First-principles data

| formula | symmetry | theory | result |
|---|---|---|---|
| zinc-blende SiGe | F-43m | optB88-vdW | conventional cell volume (8 atoms) 177.4 Å³ |
| Ti6In2N | P-3m1 | SOGGA | volume of the conventional unit cell (Z = 1) 141.5 Å³ |
| TaCoNi2 | Pmmn | r²SCAN | unit cell volume 96.48 Å³; number of atoms in the cell 8 |
| WMo3SSe7 | P3m1 | rVV10 | unit-cell volume 251.7 Å³; number of formula units Z 1 |